At the DFT (PBE) level, rock-salt CaO (space group Fm-3m) shows a calculated band gap of 3.66 eV. When it is measured, the band gap is 6.9 eV (direct, from optical data). At the r²SCAN with spin-orbit coupling level, TlSbSe2 (space group P21/m) shows a r2SCAN spin splitting at the conduction band minimum of 0.000 meV, a VBM spin splitting (r2SCAN) of 0.000 meV, a Rashba parameter at the conduction band minimum (r2SCAN) of 0.00 eV Å, a valence-band-edge Rashba constant calculated with r²SCAN of 0.00 eV Å and a valley splitting Δv of the valence band edge at the r²SCAN level of 0.000 meV. At the DFT (PBE) level, ZnV3Ti2Sb3 (space group P63/mcm) shows a calculated band gap of 0.00 eV. At the r²SCAN+rVV10 level, ordered Rb0.5Li0.5Cl (space group I-42d) shows a heat of formation of -2.17 eV per atom. At the DFT (PBEsol) level, AlB2N3 (space group I-4m2) ((001)-plane biaxial strain: +1.6%) shows a vL (polycrystal) of 12.97 km/s, a transverse acoustic velocity vT in polycrystalline form of 8.025 km/s and a ΘD (elastic) of 1350 K. At the r²SCAN+rVV10 level, Ca3O(OH)4 (space group R-3m) shows an atomic volume of 10.9 Å³ per atom. At the r2SCAN meta-GGA level, Sn2ZnHf2 (space group Immm) shows a heat of formation of -0.17 eV per atom. At the PET-OMAD-S (machine-learned potential) level, ordered Cd0.5Mg0.5S (space group P3m1) shows a shear modulus (VRH average) of 16.27 GPa, an isotropic Young's modulus in the Voigt–Reuss–Hill (VRH) scheme of 44.60 GPa, an elastic tensor component C11 of 80.14 GPa, an elastic tensor component C12 of 49.67 GPa, an elastic tensor component C13 of 42.47 GPa and an elastic tensor component C33 of 86.64 GPa.